Computed values

Q: What does r²SCAN give for Rb₂HOBr in P2₁/m (+1% uniaxial strain parallel to [001]) (remark: without LO-TO splitting)?
A: The maximum zone-center phonon frequency (no LO-TO splitting) is 3766 cm⁻¹.

Q: What does MACE-MPA-0 (machine-learned potential) give for BiBa₂PO₆ in Fm3̄m (remark: without LO-TO splitting)?
A: The maximum zone-center phonon frequency (no LO-TO splitting) is 664 cm⁻¹.

Task: estimate the r²SCAN result for sulvanite VCu₃S₄ in P4̄3m (remark: without LO-TO splitting).
Answer: maximum zone-center phonon frequency (no LO-TO splitting) 451 cm⁻¹

Q: What does MACE-MPA-0 (machine-learned potential) give for AlMo3 in Immm (remark: without LO-TO splitting)?
A: The maximum zone-center phonon frequency (no LO-TO splitting) is 290 cm⁻¹.

Q: What does r²SCAN give for ordered Cs₀.₅RbK₀.₅S in P4̄m2 (+2.4% uniaxial strain parallel to [100]) (remark: without LO-TO splitting)?
A: The maximum zone-center phonon frequency (no LO-TO splitting) is 178 cm⁻¹.

Q: What does BEEF-vdW give for SbAsTe₃ in C2/m (remark: without LO-TO splitting)?
A: The maximum zone-center phonon frequency (no LO-TO splitting) is 176 cm⁻¹.

Task: estimate the GGA-PBEsol result for calcium lanthanum niobium oxide (Ca₂LaNbO₆) in C2/m (remark: without LO-TO splitting).
Answer: maximum zone-center phonon frequency (no LO-TO splitting) 743 cm⁻¹

Q: What does r²SCAN give for ZnBe2Se3 in Cc (remark: without LO-TO splitting)?
A: The maximum zone-center phonon frequency (no LO-TO splitting) is 523 cm⁻¹.

Q: What does GGA-PBEsol give for titanium indium antimonide (TiInSb) in P4/nmm (remark: without LO-TO splitting)?
A: The maximum zone-center phonon frequency (no LO-TO splitting) is 224 cm⁻¹.

Task: estimate the LDA result for calcium bismuth bromide (Ca₂BiBr) in R3̄m (remark: without LO-TO splitting).
Answer: maximum zone-center phonon frequency (no LO-TO splitting) 212 cm⁻¹

Q: What does PET-OMat-S (machine-learned potential) give for Cu₂GeS₃ in Cmc2₁ (remark: without LO-TO splitting)?
A: The maximum zone-center phonon frequency (no LO-TO splitting) is 381 cm⁻¹.

Q: What does r2SCAN+U give for CoGe2F6 in C2/c (remark: has imaginary modes; without LO-TO splitting)?
A: The maximum zone-center phonon frequency (no LO-TO splitting) is 517 cm⁻¹.